Calculated properties

r²SCAN+rVV10 predicts that Ag₂PoSe₃ [C2/c] has a permittivity at 633 nm (ε1) of -1.8 and a permittivity at 633 nm (ε2) of 32.
PBEsol+DMFT at 600 K with a fixed double counting predicts that Y₃FeC [Cmcm] (double counting: fixed, bands: pbesol, kelvin: 600) has a magnetic ions' share of the states at the poorer edge of the gap by DMFT, taken as 0 if there is no gap or a wide band sets it of 0.00 %.